Computed values

formula; functional; work of interfacial separation [J m⁻²]; smallest cross-interface atomic separation [Å]; work function of the film minus that of the substrate [eV]
Im-3m W(110) on Pm-3m VRh3(110); r2SCAN+rVV10; 5.18; 2.45; 0.804